Simulation summary

At the r2SCAN level, a neutral vacancy on the antimony sublattice in Nb6BiSb [Pm-3] (32-atom supercell, elemental reference states) (remark: doubtful: it includes the strain energy of another functional's geometry) shows a formation enthalpy of 5.42 eV.
At the LDA level, a neutral P interstitial in NiSi3P4 [I-42m] (32-atom cell, from the pure elements) (remark: doubtful: it includes the strain energy of another functional's geometry) shows a formation enthalpy of 2.57 eV.
According to SevenNet-l3i5 (machine-learned potential), a neutral vacancy on the oxygen sublattice in cubic perovskite barium tin oxide (40-atom supercell, elemental reference states) has a formation enthalpy of 3.67 eV.
According to vdW-DF-C09, a neutral vacancy on the tantalum sublattice in M'-yttrium orthotantalate (24-atom supercell, elemental reference states) (remark: doubtful: it includes the strain energy of another functional's geometry) has a formation enthalpy of 17.63 eV.